Computed values

| Crystal | Space group | System | measured | Method | Remark | Conduction-band effective mass [m0] |
|---|---|---|---|---|---|---|
| copper scandium oxide | No. 166 | in the CuInO2 lattice | - | WC | - | 0.79 |
| YSc2GaN4 | Cmmm | - | - | PBEsol | - | 0.21 |
| zinc-blende GaP | F-43m | - | electron mass = 0.25 m_e (n-type, cyclotron mass, B along [100], pulsed-field cyclotron resonance) | PBE+D3(BJ) | doubtful | 0.31 |
| LiNbS2 | No. 160 | - | - | r2SCAN+rVV10 | - | 0.66 |
| ordered LiI0.75Cl0.25 | No. 221 | - | - | PBE | doubtful | 0.40 |
| beta-sodium azide | - | - | - | AM05 | - | 1.51 |
| Zn2STe | P-4m2 | - | - | rev-vdW-DF2 | - | 0.11 |
| caesium selenide | No. 62 | - | - | r2SCAN+rVV10 | - | 0.31 |
| GeSi11 | No. 8 | (001)-plane biaxial strain: +1.2% | - | optB88-vdW | - | 0.28 |
| BiLiO2 | No. 49 | - | - | r²SCAN | - | 0.32 |
| BaMn2Sb2 | No. 164 | - | - | r²SCAN | - | 0.68 |
| CdCl4K2 | No. 139 | - | - | vdW-DF2 | - | 0.49 |